Calculated properties

cubic NaInGeF6 (F-43m) / PET-MAD-S 1.6 (machine-learned potential) / unit cell volume: 568.6 Å³ / number of atoms in the cell: 36 / volume per atom: 15.80 Å³
tetragonal Tm3As2S3 (I4/mmm) / DFT (r2SCAN) / unit cell volume (16 atoms): 333.4 Å³
tetragonal LiNbIrAl (P-42m) / PET-MAD-S 1.6 (machine-learned potential) / unit cell volume (Z = 4): 235.0 Å³ / volume per atom: 14.69 Å³
tetragonal Ca4PSbO (I4mm) / PBE+D3(BJ) / unit cell volume: 327.9 Å³ / number of formula units Z: 2
monoclinic GdY2Sc2ZrO8(O2)2 (Cm) / DFT (r2SCAN) / unit cell volume (36 atoms): 430.6 Å³
trigonal Sn3Si4C5 (P3m1) / MACE-MPA-0 (machine-learned potential) / unit cell volume: 177.4 Å³ / number of atoms in the cell: 12
Zr6GaGe (P-6m2) / DFT (r2SCAN) / unit cell volume (8 atoms): 164.0 Å³
orthorhombic ordered W0.5Mo1.5N (Imm2) / PET-MAD-S 1.6 (machine-learned potential) / unit cell volume: 145.6 Å³ / number of atoms in the cell: 12
simple cubic barium bismuthate / MACE-MPA-0 (machine-learned potential) / unit cell volume: 86.57 Å³ / number of atoms in the cell: 5 / volume per atom: 17.31 Å³
monoclinic MnFe2Ni3 (P2/m) / DFT-PBEsol / unit cell volume: 64.66 Å³ / number of atoms in the cell: 6
Ag2AuIn (I4/mmm) / DFT (r2SCAN) / unit cell volume: 147.0 Å³ / number of atoms in the cell: 8
Sn3GeO4 (Cm) / rev-vdW-DF2 / unit cell volume (16 atoms): 274.7 Å³
GeSi2O6 (C222) / DFT (LDA) / unit cell volume (Z = 2): 259.3 Å³
tetragonal Fe2PdNi (P4/mmm) / EAM (force field) / unit cell volume (Z = 1): 49.86 Å³
ThCr2Si2-type BaRu2As2 / DFT (r2SCAN) / unit cell volume: 215.0 Å³ / number of formula units Z: 2
monoclinic CsGeBr2Cl (Cm) / DFT (r2SCAN) / unit cell volume: 350.5 Å³ / number of atoms in the cell: 10